Computed values

Task: estimate the r2SCAN result for β-LiUO<sub>2</sub>(AsO<sub>4</sub>).
Answer: mean Li Bader volume 3.4 Å3, mean U Bader volume 15.2 Å3, mean As Bader volume 7.7 Å3 and mean O Bader volume 17.0 Å3

Task: estimate the r2SCAN result for Li1 Pt1 Ta1 Zn1 (space group F-43m).
Answer: E<sub>form</sub> -0.50 eV atom⁻¹

Task: estimate the HSE06 + SOC result for electron transport in Cu4 S4 Ti1 (space group I-42m).
Answer: Seebeck coefficient (1e+18 cm⁻³ doping, 600 K) -699 uV/K, Seebeck coefficient (1e+19 cm⁻³ doping, 600 K) -501 uV/K, Seebeck coefficient (1e+20 cm⁻³ doping, 600 K) -305 uV/K and Seebeck coefficient (1e+21 cm⁻³ doping, 600 K) -132 uV/K

Q: What does DD-RSH-CAM with spin-orbit coupling give for HfTi3O8 (space group P-1)?
A: The calculated VBM–CBM gap is 4.86 eV.

Task: estimate the r2SCAN result for Au2 P4 Sr3 Zn2 (space group P-3m1).
Answer: closest Au–P contact distance 2.46 Å, closest Zn–P contact distance 2.46 Å and closest Sr–P contact distance 3.11 Å

Task: estimate the r2SCAN result for Mo5 Nb1 W3 (space group Imm2).
Answer: calculated density 12.96 g/cm³, average nearest-neighbor distance 2.726 Å, unit cell dimension a 3.173 Å, b lattice parameter 9.524 Å, length of lattice vector c 9.529 Å and average Nb-site bond length (8 nearest neighbors) 2.772 Å

Q: What does r2SCAN give for Mo1 W6 (space group R-3)?
A: The closest W–Mo contact distance is 2.74 Å and the d<sub>NN</sub>(W–W) is 2.74 Å.

Q: What does r2SCAN give for Dy3InS6 (space group Pnnm)?
A: The bulk/shear modulus ratio is 2.07, the v<sub>l</sub> is 4.82 km s⁻¹, the shear wave velocity is 2.61 km s⁻¹, the mean sound velocity v<sub>m</sub> is 2.92 km s⁻¹, the Debye characteristic temperature is 313 K and the glass limit of κ<sub>lat</sub> is 0.73 W m-1 K-1.

Q: What does r²SCAN+rVV10 give for Co1 Ru1 S2 (space group P-4m2)?
A: The electronic DOS at the Fermi energy is 0.33 per eV per atom.

Q: What does LDA give for Co1 Ni1 O2 (space group R-3m) (biaxially strained by +3.6% in the (0001) plane) (remark: without LO-TO splitting)?
A: The highest phonon wavenumber at q = 0 (without LO–TO splitting) is 744 cm-1.

Q: What does r2SCAN give for O9 Pb3 Ti1 Zr2 (space group P3m1)?
A: The maximum Pockels coefficient r<sub>max</sub> is 17.6 pm/V, the maximum electro-optic figure of merit n³r is 248 pm/V and the max. EO figure of merit n³r/ε<sub>r</sub> (ε<sub>r</sub> parallel to the field) is 6.70 pm/V.

Q: What does LDA give for Mo2 Ru1 Ti1 U8 (space group Pmmm)?
A: The E<sub>form</sub> is -0.07 eV atom⁻¹.

Q: What does r²SCAN with HSE06 band edges give for a Sc interstitial in C3 Sc4 (space group I-43d) (remark: further charges may be stable)?
A: The 300 K emission peak width (FWHM) for capture of a CBM electron by the +2 charge state is 0.23 eV.

Task: estimate the r²SCAN+rVV10 result for Ho2NiSb4 (space group P-4m2).
Answer: calculated density 8.59 g/cm³, energy above the convex hull of competing phases 26 meV atom⁻¹ and electronic density of states at the Fermi level N(E<sub>F</sub>) 0.40 per eV per atom

Task: estimate the r2SCAN result for F6 Na1 Ru1 Tl1 (space group P312).
Answer: energy above the convex hull 28 meV atom⁻¹, cohesive energy E<sub>c</sub> 3.91 eV atom⁻¹, calculated density 4.54 g/cm³ and ΔE<sub>f</sub> with SOC -2.248 eV atom⁻¹

Task: estimate the r²SCAN+rVV10 result for Sr<sub>2</sub>SnS<sub>4</sub>(100) grown on antimony telluride (0001).
Answer: ideal work of separation 0.27 J/m^2, shortest interfacial contact distance 3.24 Å and interfacial dipole energy -0.27 eV

Task: estimate the r2SCAN result for the O6 Sc3 Zr1(30-1) surface (space group P2<sub>1</sub>/m) (O-terminated, with 2 O, O and 2 O beneath).
Answer: surface formation energy 1.28 J/m^2

Task: estimate the PET-OMat-S+D3(BJ) (machine-learned potential) result for Ge1 Mg2 O8 Si1 Zn2 (space group Cm).
Answer: atomic volume 11.6 A^3/atom

Task: estimate the r²SCAN on a learned potential's paths result for Al migration by the interstitial mechanism in Al5C3N (space group P63mc) (charge: 3, path: the easiest).
Answer: diffusion barrier 0.76 eV

Q: What does r2SCAN give for Ga2 Ru1 (space group Fddd)?
A: The calculated VBM–CBM gap is 0.27 eV.
Experimentally, it has a band gap of 0.42 eV.

Q: What does HSE06 give for the In1 Pt2 Sb1 Sr1(010) surface (space group P2<sub>1</sub>/m) (slab thickness = 9.0 Å)?
A: The mean density of states in a window of roughly ±0.2 eV centred on E<sub>F</sub> is 0.414 states/eV per atom.

Q: What does r2SCAN give for Al1 Ca2 Ge3 Ir4 (space group P-4m2)?
A: The electronic DOS at the Fermi energy is 0.38 per eV per atom.

Task: estimate the r2SCAN result for Ac1 O6 Rh1 Tc1 (space group P312).
Answer: absolute local spin moment on Tc including SOC 0.72 Bohr magnetons

Task: estimate the r²SCAN+rVV10 result for Ba1 Li1 Pu1 S3 (space group P2<sub>1</sub>/m).
Answer: atomic volume 25.4 A^3/atom

Task: estimate the PBEsol result for Ca6 N6 O1 W2 (space group R-3).
Answer: strong-absorption edge at α = 10 × 10⁴ cm⁻¹ 1.663 eV, optical reflectivity at a wavelength of 589 nm 26.59 %, refractive index n (λ = 589 nm) 2.818, extinction coefficient k at 589 nm 0.882, refractive index n (λ = 193 nm) 1.790 and extinction coefficient k at 193 nm 1.360

Task: estimate the r2SCAN result for La4GaGe2 (space group I-42d).
Answer: lightness (L*) 75, a* coordinate in CIELAB color space -1, CIE b* 3 and chroma in the CIE L*a*b* colour space 3

Q: What does r²SCAN+U give for Cu4 F7 Tl1 (space group Immm)?
A: The number of electrons in occupied 2p states per F atom is 5.7 and the normalized first moment of the occupied F 2p projected density of states about E<sub>F</sub> is -5.74 eV.

Task: estimate the r²SCAN+U+rVV10 result for Br6 Cl2 Mn1 Pb3 (space group C2/m).
Answer: absolute local spin moment on Mn including SOC 4.56 Bohr magnetons

Q: What does PBEsol give for Au2In (space group C2/m)?
A: The average Au-site bond length (12 nearest neighbors) is 2.987 Å.

Q: What does r²SCAN + SOC give for electron transport in Ba1 La2 N4 Ti1 (space group Cmcm)?
A: The Seebeck coefficient (1e+18 cm⁻³ doping, 900 K) is -652 uV/K, the Seebeck coefficient (1e+19 cm⁻³ doping, 900 K) is -457 uV/K, the Seebeck coefficient (1e+20 cm⁻³ doping, 900 K) is -264 uV/K and the Seebeck coefficient (1e+21 cm⁻³ doping, 900 K) is -96 uV/K.

Task: estimate the r2SCAN result for As1 Ba1 Sb1 Zn2 (space group P4/nmm).
Answer: incompressibility 54 GPa

Task: estimate the PBEsol result for Zn7Al (space group I4/mmm).
Answer: atomic volume 14.4 A^3/atom